Computed values

| compound | system | theory | remark | result |
|---|---|---|---|---|
| carbon replacing silicon at the interface between type-A NiSi2(111) and Si(111) | areal density 0.49 × 10¹⁴ cm⁻² | DFT-r2SCAN | another sort of site lies lower; an idealized interface; this method failed its lab check | segregation energy (from the interior of Si) -0.09 eV; segregation energy (from the interior of NiSi2) -2.49 eV; shift of the electron barrier (doped less clean) 0.01 eV |
| TiSi(111)/Si(001) interface with P substituted for Si | areal density 1.12 × 10¹⁴ cm⁻² | DFT-r2SCAN | the reference site may not be converged; an idealized interface; this method failed its lab check | segregation energy (from the interior of Si) -1.21 eV; segregation energy (from the interior of TiSi) -0.36 eV; partition energy (inside TiSi less inside Si) -0.85 eV |